Calculated properties

r2SCAN+rVV10 predicts that amorphous Se$_{63}$Si$_{37}$ (remark: a learned potential made the glass) has a mass density of 3.293 g/cm^3, a tensile modulus of 17.284 GPa, an average CN of 2.740, an average nearest-neighbor bond length of 2.297 angstrom and a formation energy per atom of -0.357 eV per atom.

DFT (r2SCAN) predicts that amorphous Fe$_{69}$Cr$_{21}$Nb$_{10}$ (remark: a learned potential made the glass; some cells are partly ordered) has a mass density of 7.58 g/cm^3.

DFT (r2SCAN) predicts that Nb2Sb24O41 [P222] has a ρ of 6.03 g/cm^3, a signed distance to the hull of all other phases (positive above) of 103 meV/atom and a cohesive energy of the solid of 4.30 eV per atom.

DFT-PBEsol predicts that Sc4FeCo [P4/mmm] has a ρ of 4.488 g/cm^3, a ⟨d$_{NN}$⟩ of 2.641 angstrom, a lattice parameter along the a axis of 3.084 angstrom, a lattice constant c of 11.46 angstrom and an average distance from the Fe site to its 8 nearest neighbors of 2.633 angstrom.

DFT (r2SCAN) predicts that Ru1 Se6 Sn2 [P2$_{1}$/m, no. 11] has a ρ of 5.86 g/cm^3, a signed distance to the hull of all other phases (positive above) of 49 meV/atom and a cohesive energy of the solid of 3.52 eV per atom.

DFT (r2SCAN) predicts that cubic SrVO$_{3}$ [Pm$\bar{3}$m, no. 221] has a ρ of 5.47 g/cm^3, a signed distance to the hull of all other phases (positive above) of -15 meV/atom, a cohesive energy of the solid of 6.04 eV per atom and a DOS(E$_{F}$) of 0.27 per eV per atom.

DFT-PBEsol predicts that Ni4 Sn1 [R$\bar{3}$m, no. 166] has a ρ of 9.030 g/cm^3, a ⟨d$_{NN}$⟩ of 2.469 angstrom, a lattice parameter along the a axis of 2.796 angstrom, a lattice constant c of 28.81 angstrom and a mean first-shell distance ⟨R⟩ for the Ni site of 2.586 angstrom.

DFT-PBEsol predicts that SrMnSeO6 [P312] has a ρ of 4.683 g/cm^3, a ⟨d$_{NN}$⟩ of 1.901 angstrom, a lattice parameter along the a axis of 4.913 angstrom, a lattice constant c of 5.386 angstrom and an average distance from the Se site to its 6 nearest neighbors of 1.818 angstrom.

DFT (r2SCAN) predicts that B1 Re2 Ta1 [Pnma, no. 62] has a ρ of 17.92 g/cm^3, a signed distance to the hull of all other phases (positive above) of 20 meV/atom, a cohesive energy of the solid of 7.78 eV per atom and a DOS(E$_{F}$) of 0.26 per eV per atom.

r2SCAN+rVV10 predicts that amorphous Te$_{64}$As$_{21}$Ge$_{15}$ (remark: a learned potential made the glass) has a mass density of 5.36 g/cm^3.

DFT (r2SCAN) predicts that Sc1 Sn4 Ti1 Zr4 [P4/m, no. 83] has a ρ of 6.889 g/cm^3, a ⟨d$_{NN}$⟩ of 2.895 angstrom, a lattice parameter along the a axis of 7.521 angstrom, a lattice constant c of 3.974 angstrom and an average distance from the Sn site to its 9 nearest neighbors of 2.962 angstrom.

DFT (r2SCAN) gives C1 Cu3 [R$\bar{3}$c, no. 167] a ρ of 7.528 g/cm^3, a ⟨d$_{NN}$⟩ of 1.946 angstrom, a lattice parameter along the a axis of 4.609 angstrom, a lattice constant c of 14.58 angstrom and a mean Cu–neighbor distance (2 nearest neighbors) of 1.946 angstrom.

r2SCAN+rVV10 gives Cd16O3S13 [P-4m2] a ρ of 5.12 g/cm^3, a signed distance to the hull of all other phases (positive above) of 35 meV/atom and a cohesive energy of the solid of 3.03 eV per atom.

r2SCAN+rVV10 gives amorphous Zn42Sn27Ge18Al13 oxide (remark: a learned potential made the glass) a mass density of 5.46 g/cm^3.

DFT (r2SCAN) gives In1 K1 O2 [P6$_{3}$/mmc, no. 194] a ρ of 5.34 g/cm^3, a signed distance to the hull of all other phases (positive above) of -116 meV/atom and a cohesive energy of the solid of 4.05 eV per atom.

DFT (r2SCAN) predicts that Al1 Co1 Ga1 [F$\bar{4}$3m, no. 216] has a ρ of 5.88 g/cm^3, a signed distance to the hull of all other phases (positive above) of 222 meV/atom, a cohesive energy of the solid of 3.86 eV per atom and a DOS(E$_{F}$) of 0.66 per eV per atom.

DFT (r2SCAN) gives Au3 Ga2 Mg1 [P$\bar{3}$m1, no. 164] a ρ of 12.16 g/cm^3, a signed distance to the hull of all other phases (positive above) of 130 meV/atom, a cohesive energy of the solid of 3.18 eV per atom and a DOS(E$_{F}$) of 0.28 per eV per atom.

DFT (r2SCAN) gives Sr2Pd3ZnAs4 [P-4m2] a ρ of 7.09 g/cm^3.

DFT (r2SCAN) predicts that Ru7 Sc8 Te2 [Pma2, no. 28] has a ρ of 6.79 g/cm^3, a signed distance to the hull of all other phases (positive above) of 123 meV/atom, a cohesive energy of the solid of 5.36 eV per atom and a DOS(E$_{F}$) of 0.53 per eV per atom.

r2SCAN+rVV10 gives amorphous In$_{2}$O$_{3}$-HfO$_{2}$ (molar ratio 88.7:11.3) (remark: a learned potential made the glass) a mass density of 7.008 g/cm^3, a tensile modulus of 108.154 GPa, a mean cation coordination number of 5.613, an average nearest-neighbor bond length of 2.154 angstrom and a formation energy per atom of -1.901 eV per atom.

r2SCAN+rVV10 predicts that amorphous ZnO-SiO$_{2}$-Ga$_{2}$O$_{3}$ (molar ratio 52.3:34.1:13.6) (remark: a learned potential made the glass) has a mass density of 4.25 g/cm^3.

r2SCAN+rVV10 predicts that RbTlTiO3 [Pnma] has a ρ of 5.48 g/cm^3, a signed distance to the hull of all other phases (positive above) of 36 meV/atom and a cohesive energy of the solid of 5.12 eV per atom.

DFT (r2SCAN) gives B3 O6 Sc1 [R3, no. 146] a ρ of 3.63 g/cm^3, a signed distance to the hull of all other phases (positive above) of 203 meV/atom and a cohesive energy of the solid of 6.64 eV per atom.

DFT (r2SCAN) predicts that Cd4 Si2 Sr3 [C2/m, no. 12] has a ρ of 5.146 g/cm^3, a ⟨d$_{NN}$⟩ of 2.905 angstrom, a lattice parameter along the a axis of 11.98 angstrom, a unit cell dimension b of 4.635 angstrom, a lattice constant c of 9.325 angstrom and a conventional unit cell angle β of 106.7 °.